{"compound": "Te4Zr5", "space_group": "#87", "method": "revTPSS", "mean density of states in a window of roughly ±0.2 eV centred on E_F [states/eV per atom]": 0.619}
{"compound": "Cl2INa", "space_group": "#194", "method": "r²SCAN+D3(BJ)", "theoretical minimum direct energy gap [eV]": 1.480}
{"compound": "Al3Cu2Gd", "space_group": "#191", "method": "DFT-HSE06", "theoretical bandgap [eV]": 0.0}
{"compound": "BaAgGa11", "space_group": "C2/m", "method": "DFT-r2SCAN", "mean Bader effective charge Q_B of Ba [e]": 1.22, "mean Bader effective charge Q_B of Ag [e]": -0.38, "mean Bader effective charge Q_B of Ga [e]": -0.08}